DFT results

formula, space group, system, theory, remark, result
Sr10Fe5WMo4O30, P-1, -, r²SCAN+U, -, elastic constant C44 55.0 GPa; elastic constant C55 85.9 GPa; elastic constant C66 55.6 GPa; elastic constant C14 -5.8 GPa; elastic constant C15 -4.5 GPa; elastic constant C16 -0.7 GPa
Ta3NbMn2, Fmm2, -, MACE-MPA-0 (machine-learned potential), -, E_form -0.07 eV/atom
Sc3Ru3As2P, P-62m, -, DFT-r2SCAN, -, Sc 3d PDOS per atom integrated over occupied states 1.9; occupied Sc 3d band center relative to the Fermi level -2.93 eV; Ru 4d PDOS per atom integrated over occupied states 7.4; occupied Ru 4d band center relative to the Fermi level -2.72 eV; As 4s PDOS per atom integrated over occupied states 1.5; occupied As 4s band center relative to the Fermi level -12.22 eV
Li3Al2, R-3m, -, optB86b-vdW, -, density 1.55 g/cm3; energy above the lowest-energy combination of other phases -8 meV per atom; N(EF) 0.20 per eV per atom
FeIF3, P2_1/c, -, r²SCAN+U, -, atomic volume 21.5 Å³/atom
Rb5Au2I, I4/mcm, -, DFT-r2SCAN, -, DOS at the Fermi level 0.62 per eV per atom
paraelectric SbSI, -, -, rev-vdW-DF2, -, single-crystal elastic constant C13 9.5 GPa
ErPO4, I41/amd, -, DFT-r2SCAN, -, maximum polar LO phonon wavenumber 1191 cm^-1
BaTa5O8, P4/m, -, DFT-r2SCAN, -, maximum ρλ over the transport axes 47.1 ×10⁻¹⁶ Ω m²
Mg5Zn3In3, P1, -, DFT-r2SCAN, -, Mg–Zn nearest-neighbor distance 2.73 angstrom; Zn–In nearest-neighbor distance 2.80 angstrom
NaGa2I3, I4/mmm, -, r²SCAN+rVV10, -, "m* of holes parallel to the (001) plane 0.25 m_e; m*h,∥c 2.7 m_e"
CsCrP2Se4S3, C2, -, r²SCAN+rVV10, -, electron effective mass along the b axis 2.0 m_e; me* (11° from a*) 5.7 m_e; electron effective mass at 11° from the c axis 6.2 m_e
K3AsBr6, P21/c, -, DFT-HSE06, -, theoretical band gap Eg 3.87 eV
Sr3SiO, Pnma, -, r²SCAN+rVV10 and r²SCAN, -, Fröhlich α (electrons) 0.462; binding energy of the electron polaron 15 meV; electron polaron mass 0.18 m_e; hole polaron coupling constant (Froehlich alpha) 0.515; polaron binding energy Ep (holes) 17 meV; hole polaron effective mass 0.22 m_e
Tm5S7, C2/m, -, DFT-r2SCAN, -, G 45 GPa; E-modulus 117 GPa
Nb5Cr, Cmmm, -, DFT-r2SCAN, "metallic, and in good metals electrons carry most of the heat", ratio of bulk to shear moduli (K/G) 2.99; longitudinal sound velocity vL 5.13 km/s; transverse speed of sound 2.47 km/s; mean acoustic wave velocity 2.77 km/s; TD 320 K; minimum phonon thermal conductivity 0.84 W/m-K
Rb3Cu2Cl7, Ccce, -, r²SCAN+U+rVV10, -, "maximum sphere-projected spin moment 0.54 μ_B; altermagnetic stabilisation energy, min E_other − min EAM -15 meV per magnetic atom"
Bi2IrVTe6, P21/c, -, r²SCAN+rVV10, -, largest local moment 2.06 μ_B; magnetic polarization J 0.00 T; ferromagnetic stabilization energy relative to the lowest competing magnetic order -11 meV per magnetic atom
La3FeAlS7, P6_3, -, r²SCAN and HSE06, -, εs 17.7
Ba3In2WO9, Immm, -, r²SCAN+SOC, -, SOC-induced valence-band spin splitting 0.00 meV; valence-band spin-splitting coefficient α 0.00 eV Å; spin-splitting energy ΔE (CB) 0.00 meV; SOC-induced spin-splitting parameter α (conduction band) 0.00 eV Å
CrMnAl2(110), P4mm, 6.1-Å-thick slab, optB86b-vdW, -, work function Φ 4.71 eV
HfZr2RhAu2Al3, Amm2, -, DFT-r2SCAN, -, unscreened Drude plasma frequency ħω_p 2.87 eV; smallest principal Drude plasma energy ħω_p 2.11 eV; ħω of the lowest plasmon 15.77 eV; αs (opaque sample) 46 %; luminous transmittance T_lum for a 10 nm thin film 26 %; width of the hyperbolic region 0.00 eV
Ag2CuSiO4, I-4, -, DFT-PBEsol, -, net magnetization 0.12 μB per atom
dolomite-type SrSn(BO3)2, -, conduction-band electrons, HSE06+SOC, -, maximum power factor per unit relaxation time (PF/τ) at 300 K 3.5 ×10¹⁰ W/(m K² s); maximum power factor per unit relaxation time (PF/τ) at 600 K 9.9 ×10¹⁰ W/(m K² s); maximum power factor per unit relaxation time (PF/τ) at 900 K 19 ×10¹⁰ W/(m K² s)